First-principles data

According to r2SCAN, Ba$_{2}$CaAu$_{3}$Sn$_{4}$ [P$\bar{4}$m2, #115] has a formation energy from the elements of -0.65 eV per atom.